According to DFT-r2SCAN, Li4 P1 Te1 in P-1, no. 2 has a mean electron effective mass of 0.26 m_e.

At the optB88-vdW level, anatase-type ZrO2 in I41/amd shows a mean electron effective mass of 0.62 m_e.